Formula; Symmetry; Method; Result
MoWS3Se; Pm; GFN1-xTB (tight binding); "cell volume 213.1 Å³; number of atoms in the cell 12"
bismuth trioxide; I-43d; r²SCAN; "cell volume 876.0 Å³; number of atoms in the cell 40; volume per atom 21.90 Å³"
bismuth orthosilicate; I-43d; RPBE; "cell volume (Z = 4) 1202 Å³; volume per atom 15.82 Å³"
Mg2ScZn intermetallic; P4mm; LDA; "cell volume (Z = 1) 76.14 Å³; volume per atom 19.03 Å³"